Simulation summary

| Crystal | Functional | Remark | Result |
|---|---|---|---|
| CuInS2(110) [I-42d]/Si(110) [Fd-3m] junction | r2SCAN+rVV10 with dielectric-dependent hybrid r2SCAN band edges | this method missed its lab check | conduction band offset (CuInS2 relative to Si) -0.42 eV |
| CuGaSe2(110) [I-42d]/ZnS(110) [F-43m] junction | hybrid DFT (HSE06) | this method missed its lab check | conduction band offset (CuGaSe2 relative to ZnS) -0.70 eV |
| BaAgSb(0001) [P63/mmc]/BaMg2Bi2(0001) [P-3m1] junction | r2SCAN+rVV10 with HSE06 band edges | - | conduction band offset (BaAgSb relative to BaMg2Bi2) -0.12 eV |
| F-43m ZnS(110) on I-42d CuAlSe2(110) | r2SCAN+rVV10 with HSE06 band edges | this method missed its lab check | conduction band offset (ZnS relative to CuAlSe2) 0.07 eV |